- HfWO$_4$ [No. 129]: r²SCAN volume per atom 10 Å^3/atom
- Sr$_2$MgAg$_3$Bi$_4$ [No. 115]: r²SCAN+rVV10 crystallographic density D$_x$ 7.94 g cm⁻³